Calculations on silver (100)/zinc gallium telluride (100) with r²SCAN+rVV10 with HSE06 band edges (remark: this method failed a lab check: a barrier's change between two metals on one substrate) yield an n-type Schottky barrier of 0.789 eV and a p-type Schottky barrier of 0.750 eV.
With r²SCAN+rVV10 with HSE06 band edges, we obtain for silver (100)/NaMgAs (001) (remark: this method failed a lab check: a barrier's change between two metals on one substrate) an n-type Schottky barrier of 0.650 eV and a p-type Schottky barrier of 1.11 eV.
Calculations on monolayer MoTe2 on VSe2 with r²SCAN+rVV10 with HSE06 band edges (remark: this method failed a lab check: a barrier's change between two contacts, against spectra) yield an n-type Schottky barrier of 1.187 eV and a p-type Schottky barrier of 0.189 eV.
Calculations on body-centered cubic tungsten (100)/silica (001) (P4<sub>1</sub>2<sub>1</sub>2) with r²SCAN+rVV10 with HSE06 band edges (remark: this method failed a lab check: a barrier's change between two metals on one substrate) yield an n-type Schottky barrier of 2.85 eV and a p-type Schottky barrier of 4.71 eV. As measured, W on SiO2 (amorphous) has a Schottky barrier for electrons of 3.6 eV (film, 300 K, photoelectric threshold, metal into oxide, internal photoemission).
With DFT (r2SCAN), we obtain for C54-TiSi<sub>2</sub>(311)/Si(111) interface with S substituted for Si (1.3×10¹⁴/cm²) (remark: a lone dopant may differ; an idealized interface; this method failed its lab check) a Schottky barrier height for electrons of 0.26 eV and a p-type Schottky barrier height of 0.52 eV.
With r²SCAN+rVV10 with HSE06 band edges, we obtain for terbium monotelluride (100)/hexagonal cadmium selenide (10-10) (remark: this method failed a lab check: a barrier's change between two metals on one substrate; 4f levels left out) an n-type Schottky barrier of -0.11 eV and a p-type Schottky barrier of 1.57 eV.
Calculations on Y<sub>3</sub>Ge<sub>5</sub>/InGaAs<sub>2</sub> (001) with r²SCAN with HSE06 band edges (remark: this method failed a lab check: a barrier's change between two contacts on one III–V crystal; this method failed a lab check: a barrier's change between two nitrides or other such compounds on Si or Ge) yield an n-type Schottky barrier of -0.475 eV and a p-type Schottky barrier of 0.994 eV.
Calculations on ScCu/Ga<sub>2</sub>AsP (001) with r²SCAN with HSE06 band edges (remark: this method failed its lab check) yield an n-type Schottky barrier of 0.73 eV and a p-type Schottky barrier of 1.08 eV.
With r²SCAN+rVV10 with HSE06 band edges, we obtain for YPt<sub>2</sub> (110)/indium(I) bromide (010) (remark: this method failed a lab check: a barrier's change between two metals on one substrate) an n-type Schottky barrier of 0.79 eV and a p-type Schottky barrier of 0.52 eV.
With r²SCAN with hybrid band edges, we obtain for amorphous B0.8Ti0.2O1.6 on GaN (remark: a learned potential made the glass; this method failed a lab check: barrier for electrons) a conduction band lineup (B<sub>0.8</sub>Ti<sub>0.2</sub>O<sub>1.6</sub> measured from GaN) of 2.40 eV.
With r²SCAN+rVV10 with HSE06 band edges, we obtain for Fm-3m Al(110) on Fm-3m Ba2MgWO6(110), fit 3 (remark: this method failed a lab check: a barrier's change between two metals on one substrate) an n-type Schottky barrier of 0.245 eV and a p-type Schottky barrier of 4.04 eV.
Calculations on tantalum carbide (100)/strontium peroxide (001) with r²SCAN+rVV10 with HSE06 band edges (remark: this method failed a lab check: a barrier's change between two metals on one substrate) yield an n-type Schottky barrier of 3.10 eV and a p-type Schottky barrier of 1.60 eV.
With r²SCAN+rVV10 with HSE06 band edges, we obtain for gold (111)/titanium dioxide (110) (P4<sub>2</sub>/mnm) (remark: this method failed a lab check: a barrier's change between two metals on one substrate) an n-type Schottky barrier of 0.576 eV and a p-type Schottky barrier of 2.80 eV. When Au on TiO2 is measured, the Schottky barrier for electrons is 1.1 eV (approximate).
Calculations on TaRu (101)/barium disilicate (100) with r²SCAN+rVV10 with HSE06 band edges (remark: this method failed a lab check: a barrier's change between two metals on one substrate) yield an n-type Schottky barrier of 0.87 eV and a p-type Schottky barrier of 5.81 eV.
Calculations on LaMg<sub>3</sub> (100)/strontium molybdate (001) with r²SCAN+rVV10 with HSE06 band edges (remark: this method failed a lab check: a barrier's change between two metals on one substrate) yield an n-type Schottky barrier of 0.361 eV and a p-type Schottky barrier of 4.82 eV.
With r²SCAN with HSE06 band edges, we obtain for RuB2 on InP(001) (remark: this method failed its lab check) an n-type Schottky barrier of 0.39 eV and a p-type Schottky barrier of 0.95 eV.
Calculations on Pd2Si on CdSe(10-10) with r²SCAN with HSE06 band edges (remark: this method failed a lab check: a barrier's change between two contacts on one III–V crystal; this method failed a lab check: a barrier's change between two nitrides or other such compounds on Si or Ge) yield an n-type Schottky barrier of 0.25 eV and a p-type Schottky barrier of 1.17 eV.
With r²SCAN with HSE06 band edges, we obtain for hafnium monosilicide/boron phosphide (001) (remark: this method failed a lab check: a barrier's change between two contacts on one III–V crystal; this method failed a lab check: a barrier's change between two nitrides or other such compounds on Si or Ge) an n-type Schottky barrier of 0.96 eV and a p-type Schottky barrier of 0.99 eV.
With r²SCAN+rVV10 with HSE06 band edges, we obtain for P63/mmc Tl(0001) on Fm-3m NaI(100) (remark: this method failed a lab check: a barrier's change between two metals on one substrate) an n-type Schottky barrier of 1.64 eV and a p-type Schottky barrier of 2.83 eV.
With r²SCAN with hybrid band edges, we obtain for the a-BO<sub>1.09</sub>N<sub>0.27</sub>/ML molybdenum diselenide interface (remark: a learned potential made the glass; this method failed its lab check) a conduction band lineup (BO1.09N0.27 measured from MoSe2) of 2.953 eV and a valence band lineup (MoSe2 measured from BO1.09N0.27) of 3.617 eV.
With r²SCAN+rVV10 with HSE06 band edges, we obtain for Ni<sub>3</sub>Sn<sub>4</sub> (001)/aluminum arsenide (100) (remark: this method failed a lab check: a barrier's change between two metals on one substrate) an n-type Schottky barrier of 1.09 eV and a p-type Schottky barrier of 0.89 eV.
Calculations on V<sub>6</sub>C<sub>5</sub> (0001)/Al<sub>5</sub>C<sub>3</sub>N (0001) with r²SCAN+rVV10 with HSE06 band edges (remark: this method failed a lab check: a barrier's change between two metals on one substrate) yield an n-type Schottky barrier of 0.70 eV and a p-type Schottky barrier of 1.60 eV.
With r²SCAN with HSE06 band edges, we obtain for lead/Cd<sub>2</sub>SeTe (110) (remark: this method failed a lab check: a barrier's change between two contacts on one III–V crystal; this method failed a lab check: a barrier's change between two nitrides or other such compounds on Si or Ge) an n-type Schottky barrier of 0.01 eV and a p-type Schottky barrier of 1.09 eV.
With r²SCAN+rVV10 with HSE06 band edges, we obtain for a copper (111) coating on sodium chloride (001) (rock salt type) an n-type Schottky barrier of 3.02 eV.